hybrid DFT (HSE06) gives InNaCs2ClF5 (space group I4mm, No. 107) a volume of the unit cell of 409.7 Å³, a number of atoms in the cell of 20 and a volume per atom of 20.48 Å³.
DFT-PBEsol gives zirconium platinum germanide (Zr4Pt7Ge6) (space group Im-3m, No. 229) a unit cell volume of 564.7 Å³ and a number of formula units Z of 2.
DFT (r2SCAN) gives NaLuO2 (space group C2/c) a unit cell volume (Z = 8) of 411.5 Å³.
MACE-MPA-0 (machine-learned potential) predicts that tetragonal TiSnO3 (remark: doubtful: it relaxed to a cell whose proportions differ from the given one's by over 8%) has a volume of the conventional unit cell (5 atoms) of 73.50 Å³.
DFT (r2SCAN) predicts that barium gold tin telluride (BaAu2SnTe4) (space group C222_1, No. 20) has a cell volume V (32 atoms) of 1122 Å³.
DFT-PBEsol predicts that AgCr2BiCl8 (space group I422) (remark: not the ground state) has a cell volume (24 atoms) of 542.0 Å³ and a volume per atom of 22.58 Å³.
DFT-PBEsol gives europium hafnium nitride (Eu4Hf13N21) (space group C2/m, No. 12) a volume of the unit cell of 951.5 Å³ and a number of atoms in the cell of 76.
PBE0 gives PbFCl-type SrBrF a unit-cell volume of 132.8 Å³ and a number of formula units Z of 2.